{"formula": "PtAu2Sn2Sb2", "sg": "C2/m", "xc": "HSE", "calculated band gap [eV]": 0.00}